{"compound": "IrAlH6 (iridium aluminum hydride)", "space_group": "P312, No. 149", "method": "r²SCAN", "volume of the unit cell (Z = 1) [Å³]": 82.40}
{"compound": "Mg2Hg4SSe5", "space_group": "P3m1", "method": "r²SCAN", "unit cell volume [Å³]": 335.2, "number of formula units Z": 1}
{"compound": "CuMg2InS4 (copper magnesium indium sulfide)", "space_group": "I-42m, No. 121", "method": "r²SCAN", "cell volume V [Å³]": 351.0, "number of formula units Z": 2, "volume per atom [Å³]": 21.94}
{"compound": "MgGeN2", "space_group": "R3m", "method": "LDA", "cell volume (hexagonal axes, 12 atoms) [Å³]": 140.3}